Calculated properties

amorphous Ti0.8Hf0.2O2 deposited on ML MoS2 | r²SCAN with hybrid band edges (remark: a learned potential made the glass; this method failed its lab check) | hole barrier height 2.063 eV
crystalline HfYN2 gate on amorphous ZrO2, with 7 O/nm² at the interface | r²SCAN with HSE06 band edges (remark: a learned potential made the glass; doubtful) | Schottky barrier Φp 2.338 eV
crystalline HfN gate on amorphous Al2O3, with 7 O/nm² at the interface | r²SCAN with HSE06 band edges (remark: a learned potential made the glass; doubtful) | Schottky barrier Φp 3.712 eV
largely disordered Zr3Lu gate on amorphous ZrO2, with 7 O/nm² at the interface | r²SCAN with HSE06 band edges (remark: a learned potential made the glass; doubtful) | Schottky barrier Φp 4.342 eV